First-principles data

r²SCAN, harmonic predicts that NbTaLi₂O₄ (space group P6̄m2) has an upper-to-lower edge frequency ratio of the lowest phonon band gap (r2SCAN, 1 if no gap) of 1, a zero-point energy (ZPE) calculated with r2SCAN of 71.4 meV atom⁻¹ and a S_vib(298 K, r2SCAN) of 120.8 J/(mol K).

r²SCAN+rVV10, harmonic predicts that K3Bi2InS6 (space group P-3m1) has an upper-to-lower edge frequency ratio of the lowest phonon band gap (r2SCAN, 1 if no gap) of 1, a zero-point energy (ZPE) calculated with r2SCAN of 28.7 meV atom⁻¹ and a S_vib(298 K, r2SCAN) of 433 J/(mol K).